DFT results

r²SCAN gives CrPt<sub>4</sub>Zn (P4/mmm, No. 123) (remark: not the ground state) a magnetic moment of 2.56 μB/formula unit.

r²SCAN predicts that NaLiPtBi (F-43m, No. 216) has a magnetic moment of 0.00 μB/formula unit.

HSE06 gives SrTiF5 (C2/c) (remark: other calculations of this phase find no net moment) a magnetic moment of 1.00 μB/formula unit.

PBEsol gives RuAgBi<sub>2</sub>O<sub>6</sub> (R3, No. 146) (remark: other calculations of this phase find no net moment) a magnetic moment of 0.53 μB/formula unit.

PBEsol predicts that MnFe<sub>4</sub>Co<sub>2</sub>Pd (I4/mmm, No. 139) (remark: another spin order may be lower) has a magnetic moment of 17.29 μB/formula unit.

r²SCAN gives SrCr2O4 (Fd-3m) a magnetic moment of 6.00 μB/formula unit.

r²SCAN predicts that Y<sub>7</sub>Pd<sub>8</sub>AuBi<sub>8</sub> (F-43m, No. 216) has a magnetic moment of 0.00 μB/formula unit.

r²SCAN gives Cu<sub>4</sub>Sn (I4/m, No. 87) a magnetic moment of 0.00 μB/formula unit.

r2SCAN+rVV10 gives TiNb<sub>2</sub>Cd (Cmm2, No. 35) (remark: the magnetic order is undecided) a magnetic moment of 0.00 μB/formula unit.

r²SCAN predicts that Cu<sub>3</sub>ZrO<sub>4</sub> (P1, No. 1) has a magnetic moment of 0.20 μB/formula unit.

r2SCAN+U+rVV10 predicts that Cu<sub>3</sub>PO<sub>4</sub> (Pmn2<sub>1</sub>, No. 31) has a magnetic moment of 0.00 μB/formula unit.

r2SCAN+rVV10 gives TlHg<sub>2</sub>PdBr<sub>8</sub> (P-1, No. 2) a magnetic moment of 0.00 μB/formula unit.